First-principles data

When BaCaTe2 [R-3m] is calculated with r²SCAN+rVV10, the E above hull is 25 meV atom⁻¹, the cohesive energy of the solid is 4.36 eV/atom, the ρ is 4.82 g/cm3 and the heat of formation with spin-orbit effects included is -1.987 eV/atom. When CuCa<sub>2</sub>TeO<sub>6</sub> [P2<sub>1</sub>/c, monoclinic] is calculated with r2SCAN meta-GGA, the E above hull is 31 meV atom⁻¹, the cohesive energy of the solid is 4.76 eV/atom, the ρ is 5.19 g/cm3 and the heat of formation with spin-orbit effects included is -2.019 eV/atom. When C<sub>14</sub>H<sub>16</sub>O<sub>4</sub> [P-1, triclinic] is calculated with r²SCAN+rVV10, the E above hull is 187 meV atom⁻¹, the cohesive energy of the solid is 4.87 eV/atom and the ρ is 1.41 g/cm3. When PbCaK<sub>2</sub>Br<sub>6</sub> [P2<sub>1</sub>/c, monoclinic] is calculated with r²SCAN+rVV10, the E above hull is 17 meV atom⁻¹, the cohesive energy of the solid is 3.41 eV/atom, the ρ is 3.97 g/cm3 and the heat of formation with spin-orbit effects included is -1.775 eV/atom. When Cr<sub>3</sub>InS<sub>5</sub> [C2/m, monoclinic] is calculated with r2SCAN meta-GGA, the E above hull is 2 meV atom⁻¹, the cohesive energy of the solid is 4.02 eV/atom and the ρ is 4.16 g/cm3. We ran r²SCAN+rVV10 on Na2SnGeBr6 [R3] and found that its E above hull is 30 meV atom⁻¹, its cohesive energy of the solid is 2.98 eV/atom, its ρ is 3.72 g/cm3 and its heat of formation with spin-orbit effects included is -1.103 eV/atom. We ran r²SCAN+rVV10 on C<sub>16</sub>H<sub>17</sub>NO<sub>3</sub>S [P-1, triclinic] and found that its E above hull is 164 meV atom⁻¹, its cohesive energy of the solid is 4.93 eV/atom and its ρ is 1.42 g/cm3. We ran r2SCAN meta-GGA on LuSeO<sub>3</sub>Cl [Pnma, orthorhombic] and found that its E above hull is 0.0 meV atom⁻¹, its cohesive energy of the solid is 4.97 eV/atom and its ρ is 5.26 g/cm3. We ran r2SCAN meta-GGA on PdPbCsF<sub>6</sub> [Imma, orthorhombic] and found that its E above hull is 30 meV atom⁻¹, its cohesive energy of the solid is 3.67 eV/atom, its ρ is 5.52 g/cm3 and its heat of formation with spin-orbit effects included is -2.200 eV/atom. We ran r2SCAN meta-GGA on Zr<sub>3</sub>La<sub>4</sub>O<sub>12</sub> [P-1, triclinic] and found that its E above hull is 41 meV atom⁻¹, its cohesive energy of the solid is 7.26 eV/atom and its ρ is 5.96 g/cm3. We ran r²SCAN+rVV10 on Au<sub>2</sub>Rb<sub>6</sub>OCl<sub>2</sub> [C2/m, monoclinic] and found that its E above hull is 72 meV atom⁻¹, its cohesive energy of the solid is 2.81 eV/atom, its ρ is 4.00 g/cm3 and its heat of formation with spin-orbit effects included is -1.141 eV/atom. When Ru<sub>2</sub>Sm<sub>2</sub>O<sub>7</sub> pyrochlore is calculated with r2SCAN meta-GGA (remark: 4f levels left out), the E above hull is 0.0 meV atom⁻¹, the ρ is 7.50 g/cm3 and the total magnetic moment without the 4f contribution is 0.00 μB per formula unit. We ran r2SCAN meta-GGA on PdScLiGe [F-43m, cubic] and found that its E above hull is 0.0 meV atom⁻¹, its cohesive energy of the solid is 4.19 eV/atom and its ρ is 6.27 g/cm3. When BaEuCN<sub>2</sub>Br<sub>2</sub> [Cm, monoclinic] is calculated with r2SCAN meta-GGA, the E above hull is 25 meV atom⁻¹, the cohesive energy of the solid is 5.04 eV/atom and the ρ is 4.72 g/cm3. We ran r2SCAN meta-GGA on suanite (Mg<sub>2</sub>B<sub>2</sub>O<sub>5</sub>) and found that its E above hull is 0.0 meV atom⁻¹, its cohesive energy of the solid is 6.18 eV/atom and its ρ is 2.91 g/cm3. When Mg2B2O5 (P21/c) is measured, the density is 2.91 g/cm³ (suanite). We ran r²SCAN+U on Y6PuO12 [R-3] and found that its E above hull is 0.0 meV atom⁻¹ and its ρ is 6.06 g/cm3. When USc<sub>2</sub>Na<sub>3</sub>Se<sub>6</sub> [C2/m, monoclinic] is calculated with r2SCAN meta-GGA, the E above hull is 13 meV atom⁻¹, the cohesive energy of the solid is 4.41 eV/atom, the ρ is 4.93 g/cm3 and the heat of formation with spin-orbit effects included is -1.742 eV/atom. When Hg<sub>2</sub>TlCsSe<sub>4</sub> [I222, orthorhombic] is calculated with r²SCAN+rVV10, the E above hull is 15 meV atom⁻¹, the cohesive energy of the solid is 2.46 eV/atom, the ρ is 6.55 g/cm3 and the heat of formation with spin-orbit effects included is -0.539 eV/atom. We ran r2SCAN meta-GGA on PdCu<sub>2</sub>Cl<sub>4</sub> [I4/m, tetragonal] and found that its E above hull is 38 meV atom⁻¹, its cohesive energy of the solid is 3.06 eV/atom and its ρ is 3.92 g/cm3. When Ga<sub>2</sub>MnBr<sub>2</sub>Cl<sub>6</sub> [C2/m, monoclinic] is calculated with r²SCAN+U+rVV10, the E above hull is 1 meV atom⁻¹ and the ρ is 3.12 g/cm3. When C<sub>6</sub>H<sub>8</sub>B<sub>2</sub>O<sub>4</sub> [P-1, triclinic] is calculated with r²SCAN+rVV10, the E above hull is 170 meV atom⁻¹, the cohesive energy of the solid is 5.19 eV/atom and the ρ is 1.60 g/cm3. When Cs2PdI3Br [Amm2] is calculated with r²SCAN+rVV10, the E above hull is 43 meV atom⁻¹, the cohesive energy of the solid is 2.87 eV/atom, the ρ is 4.25 g/cm3 and the heat of formation with spin-orbit effects included is -1.167 eV/atom. When gallogermanate iodide sodalite (Ga<sub>3</sub>Na<sub>4</sub>Ge<sub>3</sub>O<sub>12</sub>I) is calculated with r2SCAN meta-GGA, the E above hull is 0.0 meV atom⁻¹, the cohesive energy of the solid is 4.56 eV/atom, the ρ is 3.50 g/cm3 and the heat of formation with spin-orbit effects included is -1.958 eV/atom. When PrRbSiTe<sub>4</sub> [P2<sub>1</sub>/m, monoclinic] is calculated with r²SCAN+rVV10 (remark: 4f levels left out), the E above hull is 3 meV atom⁻¹, the ρ is 5.00 g/cm3 and the heat of formation with spin-orbit effects included is -0.998 eV/atom. When K<sub>5</sub>As<sub>3</sub>O<sub>10</sub> [P2<sub>1</sub>2<sub>1</sub>2<sub>1</sub>, orthorhombic] is calculated with r2SCAN meta-GGA, the E above hull is 0.0 meV atom⁻¹, the cohesive energy of the solid is 4.09 eV/atom and the ρ is 3.16 g/cm3. We ran r2SCAN meta-GGA on K<sub>5</sub>BrO<sub>6</sub> [C2/m, monoclinic] and found that its E above hull is 266 meV atom⁻¹, its cohesive energy of the solid is 2.82 eV/atom and its ρ is 3.09 g/cm3. When Fr<sub>2</sub>Np<sub>3</sub>O<sub>14</sub>Te<sub>2</sub> [P-1, triclinic] is calculated with r2SCAN meta-GGA, the E above hull is 0.0 meV atom⁻¹, the ρ is 6.44 g/cm3 and the heat of formation with spin-orbit effects included is -2.410 eV/atom. We ran r²SCAN+rVV10 on SrAl2Cl8 [P2/c] and found that its E above hull is 0.0 meV atom⁻¹, its cohesive energy of the solid is 3.97 eV/atom and its ρ is 2.36 g/cm3. We ran r²SCAN+U on Na2SrV3O9 [P21/c] and found that its E above hull is 0.0 meV atom⁻¹ and its ρ is 3.55 g/cm3. We ran r²SCAN+rVV10 on BSeS [P-1, triclinic] and found that its E above hull is 74 meV atom⁻¹, its cohesive energy of the solid is 4.28 eV/atom and its ρ is 2.99 g/cm3. When AuBr<sub>3</sub> [P2<sub>1</sub>/c, monoclinic] is calculated with r²SCAN+rVV10, the E above hull is 0.0 meV atom⁻¹, the cohesive energy of the solid is 2.24 eV/atom, the ρ is 6.11 g/cm3 and the heat of formation with spin-orbit effects included is -0.174 eV/atom. We ran r²SCAN+rVV10 on PuOBr2 [Immm] and found that its E above hull is 95 meV atom⁻¹, its cohesive energy of the solid is 4.63 eV/atom, its ρ is 6.33 g/cm3 and its heat of formation with spin-orbit effects included is -2.285 eV/atom.